Simulation summary

At the r2SCAN level, orthorhombic Fe₃Ga₂SiGe₃ (space group Cmcm, orthorhombic) shows a unit cell volume of 475.1 Å³, a number of atoms in the cell of 36 and a volume per atom of 13.20 Å³.
At the vdW-DF-C09 level, alpha-cristobalite SiO2 (space group P41212) shows a unit cell volume of 145.1 Å³ and a number of atoms in the cell of 12.
At the PET-OMAD-S (machine-learned potential) level, cubic RuRhGa₂ (space group Fm3̄m, cubic) shows a unit cell volume (16 atoms) of 212.8 Å³.
At the r2SCAN level, BaSrB4C4 (space group I422) shows a volume of the conventional unit cell of 253.4 Å³, a number of atoms in the cell of 20 and a volume per atom of 12.67 Å³.
At the PBEsol level, K2CaCd2Te4 (space group C2/m) shows a unit cell volume of 602.9 Å³ and a number of formula units Z of 2.
At the PBEsol level, Ba2FeTe3 (space group P-6) shows a unit cell volume (Z = 1) of 285.7 Å³ and a volume per atom of 47.62 Å³.
At the optB88-vdW level, SnSbSe3 (space group R-3) shows a cell volume (hexagonal axes) of 871.5 Å³ and a number of formula units Z of 6.
According to r2SCAN, trigonal V₂Cr₃Si (space group P3m1, trigonal) has a cell volume V (6 atoms) of 76.08 Å³ and a volume per atom of 12.68 Å³.